First-principles data

When La3Ag4Si4 [#71] is calculated with r2SCAN, the plasma frequency is 2.61 eV, the rms Fermi velocity is 4.50 ×10⁵ m/s, the resistivity times mean free path is 35.2 ×10⁻¹⁶ Ω m², the lowest plasma frequency is 1.93 eV, the highest plasma frequency is 3.40 eV and the resistivity times mean free path along best axis is 22.6 ×10⁻¹⁶ Ω m².
When URu2Zn [#123] is calculated with r2SCAN, the plasma frequency is 3.61 eV, the rms Fermi velocity is 4.05 ×10⁵ m/s, the resistivity times mean free path is 17.9 ×10⁻¹⁶ Ω m², the lowest plasma frequency is 3.07 eV, the highest plasma frequency is 4.48 eV and the resistivity times mean free path along best axis is 11.8 ×10⁻¹⁶ Ω m².
When CaPd3Au [#74] is calculated with r2SCAN, the plasma frequency is 4.13 eV, the rms Fermi velocity is 5.30 ×10⁵ m/s, the resistivity times mean free path is 16.6 ×10⁻¹⁶ Ω m², the lowest plasma frequency is 3.23 eV, the highest plasma frequency is 4.83 eV and the resistivity times mean free path along best axis is 11.8 ×10⁻¹⁶ Ω m².
We ran r2SCAN on PtCuZn [#156] and found that its plasma frequency is 6.74 eV, its rms Fermi velocity is 9.88 ×10⁵ m/s, its resistivity times mean free path is 10.9 ×10⁻¹⁶ Ω m², its lowest plasma frequency is 5.61 eV, its highest plasma frequency is 7.24 eV and its resistivity times mean free path along best axis is 9.66 ×10⁻¹⁶ Ω m².
We ran r2SCAN on CaAu6In2 [C2/m] and found that its plasma frequency is 5.30 eV, its rms Fermi velocity is 9.47 ×10⁵ m/s, its resistivity times mean free path is 17.4 ×10⁻¹⁶ Ω m², its lowest plasma frequency is 4.88 eV, its highest plasma frequency is 5.71 eV and its resistivity times mean free path along best axis is 15.0 ×10⁻¹⁶ Ω m².
When Ca2Pt3Zn [#166] is calculated with r2SCAN, the plasma frequency is 4.04 eV, the rms Fermi velocity is 6.38 ×10⁵ m/s, the resistivity times mean free path is 20.1 ×10⁻¹⁶ Ω m², the lowest plasma frequency is 3.67 eV, the highest plasma frequency is 4.70 eV and the resistivity times mean free path along best axis is 16.3 ×10⁻¹⁶ Ω m².
We ran r²SCAN+rVV10 on La4SiSbN [#63] and found that its plasma frequency is 2.20 eV, its rms Fermi velocity is 3.17 ×10⁵ m/s, its resistivity times mean free path is 34.7 ×10⁻¹⁶ Ω m², its lowest plasma frequency is 1.63 eV, its highest plasma frequency is 2.51 eV and its resistivity times mean free path along best axis is 28.1 ×10⁻¹⁶ Ω m².
We ran r2SCAN on MnIr2Ga4 [#166] and found that its plasma frequency is 5.25 eV, its rms Fermi velocity is 7.97 ×10⁵ m/s, its resistivity times mean free path is 14.6 ×10⁻¹⁶ Ω m², its lowest plasma frequency is 3.09 eV, its highest plasma frequency is 6.05 eV and its resistivity times mean free path along best axis is 11.2 ×10⁻¹⁶ Ω m².
We ran r2SCAN on ScPd6Sn2 [#12] and found that its plasma frequency is 4.43 eV, its rms Fermi velocity is 6.12 ×10⁵ m/s, its resistivity times mean free path is 15.9 ×10⁻¹⁶ Ω m², its lowest plasma frequency is 3.64 eV, its highest plasma frequency is 5.11 eV and its resistivity times mean free path along best axis is 12.3 ×10⁻¹⁶ Ω m².
We ran r2SCAN on BaLaPt8B2 [#191] and found that its plasma frequency is 3.72 eV, its rms Fermi velocity is 6.10 ×10⁵ m/s, its resistivity times mean free path is 23.5 ×10⁻¹⁶ Ω m², its lowest plasma frequency is 2.56 eV, its highest plasma frequency is 5.33 eV and its resistivity times mean free path along best axis is 12.2 ×10⁻¹⁶ Ω m².
We ran r2SCAN on Ti6FeRh [#139] and found that its plasma frequency is 3.69 eV, its rms Fermi velocity is 2.61 ×10⁵ m/s, its resistivity times mean free path is 10.2 ×10⁻¹⁶ Ω m², its lowest plasma frequency is 2.84 eV, its highest plasma frequency is 4.05 eV and its resistivity times mean free path along best axis is 8.59 ×10⁻¹⁶ Ω m².
When TaNi6Zn [#187] is calculated with r2SCAN, the plasma frequency is 2.54 eV, the rms Fermi velocity is 2.86 ×10⁵ m/s, the resistivity times mean free path is 23.8 ×10⁻¹⁶ Ω m², the lowest plasma frequency is 2.22 eV, the highest plasma frequency is 3.08 eV and the resistivity times mean free path along best axis is 14.5 ×10⁻¹⁶ Ω m².